Computed values

* Sr3SiO in Pnma, B on Si's site: r²SCAN+rVV10 with HSE06 band edges transition level above valence band (+1/0) 0.05 eV, transition level below conduction band (+1/0) 0.66 eV, transition level above valence band (0/-1) 0.37 eV, transition level below conduction band (0/-1) 0.33 eV
* Ag3SbSe2S2 in C2, no. 5, F substitutional on Se: r²SCAN+rVV10 with HSE06 band edges transition level above valence band (+1/-1) 0.74 eV, transition level below conduction band (+1/-1) 0.34 eV